## orthorhombic Co₃NbTi₄ (space group Pmmm)
DFT-r2SCAN results
Curie temperature: 426 K
mean field temperature: 546 K
Curie Weiss temperature: 546 K

## cubic ZnNiAuHf (space group F4̄3m)
DFT-HSE06 results
bulk modulus: 150 GPa

## CrCoP2 (space group P21/m)
DFT-r2SCAN results
elastic constant (C46): 6.6 GPa

## monoclinic GaNi₂La₂ (space group C2/c)
DFT-r2SCAN results
resistivity times mean free path along worst axis: 22.9 ×10⁻¹⁶ Ω m²

## trigonal Ag₂Pd₂MgBa (space group P3̄m1)
DFT-r2SCAN results
energy of formation: -0.31 eV per atom

## monoclinic Zn₂HgSe₃ (space group Cc), gap: own, wavelength: 589, thickness: 500
r2SCAN with independent particles and r2SCANh's gap, where absorption reaches 1 per μm results
photon energy at which absorption reaches 1 per μm: 1.45 eV

## PbSe(111) with a ThIr₅(101̄0) overlayer
r2SCAN+rVV10 results
shortest distance across: 2.39 Å

## monoclinic C₁₅H₁₆BrNO₄ (space group P2₁)
r2SCAN+rVV10 results
electron density of states mass: 2.7 m_e
effective density of conduction states at 300 K: 1.1e+20 per cm³
distance to the next conduction band: 0.00 eV
hole mass: 12 m_e
hole density of states mass: 7.4 m_e
effective density of valence states at 300 K: 5.1e+20 per cm³